Simulation summary

1. BaPd5P3 in Cmcm: r²SCAN unit cell volume 629.6 Å³, number of formula units Z 4